crystal & symmetry & functional & unit cell volume (hexagonal axes) [Å³] & number of formula units Z \\
\hline
Ir$_3$Pb$_2$Sn & R32 & HSE & 726.8 & 6 \\